Computed values

DFT (r2SCAN) predicts that Sr₅Bi₂O₂ (P4/mmm, no. 123) has a unit cell volume (9 atoms) of 260.6 Å³ and a volume per atom of 28.95 Å³.
DFT (r2SCAN) gives Bi₃SbS₆ (Pm, no. 6) a unit cell volume (Z = 2) of 530.2 Å³ and a volume per atom of 26.51 Å³.
PET-MAD-S 1.6 (machine-learned potential) predicts that Ca₃Ga₄Si₂ (C2/m, no. 12) has a unit cell volume of 392.7 Å³, a number of formula units Z of 2 and a volume per atom of 21.81 Å³.
SG4 gives Au₅Cu (Pmmm, no. 47) a unit cell volume (6 atoms) of 96.08 Å³ and a volume per atom of 16.01 Å³.
DFT (r2SCAN) gives Sr₃Cd₃Si₄O₁₄ (Cm, no. 8) a unit cell volume of 700.8 Å³, a number of formula units Z of 2 and a volume per atom of 14.60 Å³.
HSE12s gives TiNb2Ni2Ru (I4/mmm) a unit cell volume (24 atoms) of 338.7 Å³.
DFT (r2SCAN) gives La₂LuScGa₄ (P4/mmm, no. 123) a unit cell volume (8 atoms) of 184.7 Å³ and a volume per atom of 23.09 Å³.
rev-vdW-DF2 predicts that Nb3TeSe (Cmcm) has a unit cell volume (Z = 4) of 423.9 Å³.
SG4 predicts that Pd₆Ni₂AgSn₃ (C2/m, no. 12) has a unit cell volume of 365.2 Å³, a number of atoms in the cell of 24 and a volume per atom of 15.22 Å³.
r2SCAN+rVV10 predicts that Pb₄CuO₅ (P4, no. 75) has a unit cell volume of 416.2 Å³, a number of formula units Z of 2 and a volume per atom of 20.81 Å³.
WC gives ordered Mg₀.₅Cd₀.₂₅Zn₀.₂₅Te (P-4m2, no. 115) a unit cell volume (8 atoms) of 261.5 Å³.
r2SCAN+rVV10 predicts that Sn₂SiTe₆ (Cm, no. 8) has a unit cell volume of 622.1 Å³ and a number of atoms in the cell of 18.